Calculated properties

optB86b-vdW gives Ta$_3$W$_5$ (Im-3m) a cell volume V of 264.5 Å³ and a number of atoms in the cell of 16.
DFT (r2SCAN) predicts that RbCdSbBr3Cl3 (P1) has a cell volume V of 317.9 Å³, a number of formula units Z of 1 and a volume per atom of 35.32 Å³.